Simulation summary

We ran r²SCAN on AlRhLa2 in Amm2 and found that its maximum ρλ over the transport axes is 21.0 ×10⁻¹⁶ Ω m².
We ran r2SCAN+rVV10 on C6H18Cl2MnN18O4 in P3 and found that its m(Mn) is 4.14 μB.
We ran r2SCAN+rVV10 on cubic Dy2O3 (110)/cubic PbS (100) and found that its work of separation per unit area is 0.81 J/m2, its minimum atom–atom distance between film and substrate is 2.31 Å and its interfacial dipole shift is -1.22 eV.
When interstitial strontium (Sr_{i}) in Mg2SrN2 in P-3m1 (in the growth that favours it most) is calculated with r2SCAN with HSE06 band edges (remark: further charges may be stable), the defect formation energy at the valence band maximum (q = 0) is 7.17 eV.
We ran r²SCAN on a (105)-oriented surface of La4SiO2 in I4/mmm and found that its vacuum work function is 2.87 eV.
We ran r²SCAN on Pt9Zr2Ge in P4/mmm and found that its average net Bader charge per Zr atom is 1.97 e, its average net Bader charge per Pt atom is -0.52 e and its average net Bader charge per Ge atom is 0.74 e.
We ran r²SCAN on In9Ga2Bi in P4/mmm and found that its real relative permittivity (n² − k²) at 633 nm is -39 and its optical dielectric constant (imaginary part, 633 nm) is 22.
We ran r²SCAN on Zn2Pt2Y in P2_1/m and found that its formation energy is -0.85 eV per atom.